PBEsol gives LiCaGe in P6₃/mmc, no. 194 a volume per atom of 21.0 A^3/atom.

r2SCAN gives Sr₇GeN₆ in Pbcn, no. 60 a 4s orbital population per Ge atom (occupied states) of 1.0, a VBM-referenced center of mass of the occupied Ge 4s partial DOS of -9.26 eV, a 4p orbital population per Ge atom (occupied states) of 1.2, a VBM-referenced center of mass of the occupied Ge 4p partial DOS of -2.96 eV, a 2p orbital population per N atom (occupied states) of 4.7 and a VBM-referenced center of mass of the occupied N 2p partial DOS of -1.00 eV.

r2SCAN gives ZnPt₅V₄ in P4/mmm, no. 123 a worst-axis ρ_0λ of 15.3 ×10⁻¹⁶ Ω m².

r2SCAN predicts that Ta4V2C3As3 in C2/c has a d ln μ/d ln V of the magnetic moment μ of 7.42 and a bulk modulus (K) of 211 GPa.

r2SCAN predicts that SnRu in P2₁3, no. 198 has a B_0 of 169 GPa.

HSE06 predicts that RbLiMo3O10 in Pnma has a calculated bandgap energy of 4.20 eV.

r2SCAN gives MgSrO₂ in P4/nmm, no. 129 (in the unit cell of BaMgO₂) a total (electronic + ionic) dielectric constant of 43.2.

r2SCAN+rVV10 gives MoTeSe in P3̄m1, no. 164 a κ_L along the highest-κ direction at 300 K (r2SCAN, BTE) of 31.72 W/m·K.

r2SCAN gives the (110) surface plane of chalcopyrite lithium gallium ditelluride a surface ionization potential of 5.83 eV.

r2SCAN predicts that SnIrSc in P6̄2m, no. 189 has a lattice parameter a of 7.524 angstrom, a cell parameter along the c axis of 3.451 angstrom, a density of 10.48 g/cc, an avg. NN distance r_NN of 2.773 angstrom and a minimum nearest-neighbour distance of 2.700 angstrom.

PET-MAD-S 1.6 (machine-learned potential) predicts that TiNb₃C₂Ge₂ in P3m1, no. 156 has a VRH shear modulus G of 82.76 GPa, a modulus of elasticity (Hill average) of 213.6 GPa, an elastic modulus C11 of 263.7 GPa, an elastic modulus C12 of 98.32 GPa, an elastic modulus C13 of 150.7 GPa and an elastic modulus C33 of 204.6 GPa.

r2SCAN+rVV10 gives GaInBr₂ in P2₁/m, no. 11 a density of states effective mass of holes of 0.59 m_0, a N_v at 300 K of 1.1e+19 cm⁻³ and a valence-band separation E_v1 − E_v2 of 0.99 eV.

HSE06 predicts that the Hf_In-V_In associate in bixbyite indium sesquioxide in Ia3̄, no. 206 (remark: the host may rearrange around Hf_In–v_In(+1)) has an association energy for (Hf_In-V_In)[+] from Hf_In[+] + V_In[0] (positive if bound) of 0.53 eV.

HSE06 gives AuAg4 in I4/m a formation energy from the elements of -0.04 eV/atom.

GAM predicts that V₂BaKO₆ in Fm3̄m, no. 225 has a formation energy from the elements of -1.99 eV/atom.

Boltzmann equation in PET-MAD, on a structure that the potential relaxed and DFT didn't gives CuLaO₂ in R3̄m, no. 166 (temperature: 300, grain: 50) a mean phonon thermal conductivity κ_ph at 300 K and 50 nm grain size from the Boltzmann transport equation with a machine-learned interatomic potential of 5.06 W/m·K.

HSE06 gives GeV₄Se₄S₄ in F4̄3m, no. 216 a calculated bandgap energy of 0.00 eV.

r2SCAN predicts that AlReSi in P4/nmm, no. 129 has a density of 9.89 g/cc, a decomposition energy (negative if stable) of -126 meV atom⁻¹ and an atomisation energy per atom of 5.79 eV/atom.

r2SCAN with HSE06 band edges predicts that the point defect Si_Ga in GaMgF₅ in C222₁, no. 20 (remark: further charges may be stable) has a PL FWHM (300 K, hole capture, initial charge 0) of 0.95 eV.

HSE06 predicts that Zn₅Co₆Ge in P2/m, no. 10 has a calculated bandgap energy of 0.00 eV.

r2SCAN gives Ho8Mg5Ni6 in P4/mbm (remark: 4f levels left out) a calculated bandgap energy of 0.00 eV.

r2SCAN predicts that BaEu6H2Si3B6O26 in P6mm has a mean atoms-in-molecules (AIM) charge on Ba of 1.67 e, a mean atoms-in-molecules (AIM) charge on Eu of 2.18 e, a mean atoms-in-molecules (AIM) charge on H of 0.61 e, a mean atoms-in-molecules (AIM) charge on Si of 3.31 e, a mean atoms-in-molecules (AIM) charge on B of 2.44 e and a mean atoms-in-molecules (AIM) charge on O of -1.56 e.

PBEsol gives LiAu₆Mn in C2/m, no. 12 a mean bond length between the Li site and its 12 nearest neighbours of 2.832 angstrom.

r2SCAN+rVV10 predicts that N₂BrCl in C2/c, no. 15 has an EFG V_zz (N) of -11.4 ×10²¹ V/m², an asymmetry parameter of the electric field gradient at N of 0.00, an absolute value of the nuclear quadrupole coupling constant of nitrogen of 5.65 MHz, a highest NQR transition frequency for N of 4.25 MHz, an EFG V_zz (Br) of 129 ×10²¹ V/m² and an asymmetry parameter of the electric field gradient at Br of 0.05.

r2SCAN+SOC gives p-type transport in Hg₄MgS₅ in I4̄m2, no. 119 (remark: The undoped crystal's own electrons and holes change the coefficient by 10 μV/K or more up to 10¹⁹ per cm³ at 600 K and up to 10¹⁹ at 900 K, and the second set's often at heavier doping and lower temperature too. Those values, of which some even have their sign reversed, hang on the gap, and on giving electrons and holes the same relaxation time. r2SCAN usually makes a gap too narrow) a thermoelectric power (TEP) at 300 K with doping of 1e+18 per cubic centimetre of 530 uV/K, a thermoelectric power (TEP) at 300 K with doping of 1e+19 per cubic centimetre of 338 uV/K, a thermoelectric power (TEP) at 300 K with doping of 1e+20 per cubic centimetre of 172 uV/K and a thermoelectric power (TEP) at 300 K with doping of 1e+21 per cubic centimetre of 48 uV/K.

r2SCAN gives Au₂SbTe in R3m, no. 160 an Au 5d projected DOS at the Fermi level (states/eV per Au atom) of 0.10, a Sb 5s projected DOS at the Fermi level (states/eV per Sb atom) of 0.061, a Sb 5p projected DOS at the Fermi level (states/eV per Sb atom) of 0.47, a Te 5s projected DOS at the Fermi level (states/eV per Te atom) of 0.029 and a Te 5p projected DOS at the Fermi level (states/eV per Te atom) of 0.49.

r2SCAN predicts that Ga₂Au₄ScY in R3̄m, no. 166 has an absorption cross section per unit volume of a small sphere in water from 400 to 700 nm of 24 μm²/μm³ and an absorption cross section per unit volume of a small sphere in water from 700 to 1350 nm of 3.2 μm²/μm³.

r2SCAN predicts that GaIn₄Au₅ in P1, no. 1 has a volume per atom of 20.8 A^3/atom.

r2SCAN+U predicts that Co₂BaSbF₈ in P1̄, no. 2 has a worst-axis ρ_0λ of 994 ×10⁻¹⁶ Ω m² and a current spin polarisation P of -100 %.

r2SCAN+rVV10 gives BaAl₂S₄ (barium aluminum sulfide) in I422, no. 97 (for T = 600 K) a cutoff frequency for 50% of the phonon heat transport in 100 nm grains of 87 cm^-1 and a cutoff frequency for 90% of the phonon heat transport in 100 nm grains of 276 cm^-1.

r2SCAN with HSE06 band edges predicts that the point defect N_O in Pt₂Ba₅O₉ in P321, no. 150 (Wyck. 3f, x/a = 0.15, y/b = 0, z/c = 0.5) has a PL FWHM (300 K, electron capture, initial charge 0) of 0.49 eV.

r2SCAN predicts that SnPdNiLaSb in P4/nmm, no. 129 has a Sb 5s projected DOS at the Fermi level (states/eV per Sb atom) of 0.027 and a Sb 5p projected DOS at the Fermi level (states/eV per Sb atom) of 0.35.